{"formula": "Ag6Au7", "sg": "R-3m", "xc": "r2SCAN, with independent particles", "thin-film extinction coefficient (k) at λ = 193 nm": 1.11, "real part of the film's complex refractive index at 193 nm": 1.26}
{"formula": "CaCuGe3", "sg": "P2/m", "xc": "r2SCAN, with independent particles", "thin-film extinction coefficient (k) at λ = 193 nm": 2.14, "real part of the film's complex refractive index at 193 nm": 1.23, "film thickness required to reach an optical density of 3 at 193 nm [nm]": 52}